Computed values

Task: estimate the DFT-r2SCAN result for Al3Au4Ba2Mg in P-4m2, #115.
Answer: optical absorption per unit volume of a small spherical particle in water between 400 and 700 nm 26 μm²/μm³ and optical absorption per unit volume of a small spherical particle in water between 700 and 1350 nm 4.7 μm²/μm³